Computed values

Task: estimate the r²SCAN result for MnAl2B in Pmmn.
Answer: unit-cell volume 192.2 Å³ and number of atoms in the cell 16

Q: What does r²SCAN give for MnNi4 in Cmmm?
A: The conventional cell volume (Z = 4) is 221.0 Å³.

Task: estimate the PET-OMAD-S (machine-learned potential) result for GeSi3O8 in Cmmm.
Answer: volume of the conventional unit cell 197.7 Å³, number of formula units Z 2 and volume per atom 8.237 Å³

Task: estimate the GGA-PBEsol result for RbGaH4 in P4/nmm.
Answer: conventional cell volume (Z = 2) 190.4 Å³ and volume per atom 15.87 Å³

Task: estimate the r²SCAN result for Co2B in I4/mcm.
Answer: volume of the conventional unit cell 103.1 Å³ and number of atoms in the cell 12

Task: estimate the GGA-PBEsol result for HfO2 in P42/nmc.
Answer: volume of the conventional unit cell 65.73 Å³ and number of atoms in the cell 6

Task: estimate the HSE result for Sr2Lu2Cu2Se3S3 in Cm.
Answer: volume of the unit cell 543.6 Å³, number of formula units Z 2 and volume per atom 22.65 Å³

Task: estimate the HSE06+D3 result for CsPbI3 in Pnma.
Answer: volume of the conventional unit cell 854.0 Å³, number of atoms in the cell 20 and volume per atom 42.70 Å³

Q: What does rVV10 give for CrGa2S4 in P-3m1?
A: The unit cell volume is 145.7 Å³ and the number of atoms in the cell is 7.

Task: estimate the rev-vdW-DF2 result for Al2Se5 in C2/m.
Answer: volume of the unit cell (Z = 2) 347.5 Å³

Q: What does GGA-PBEsol give for SnZrCl6 in R-3?
A: The unit cell volume (hexagonal axes) is 646.1 Å³, the number of formula units Z is 3 and the volume per atom is 26.92 Å³.

Q: What does rVV10 give for MoS2 in R-3m?
A: The cell volume V (hexagonal axes, Z = 3) is 165.4 Å³ and the volume per atom is 18.38 Å³.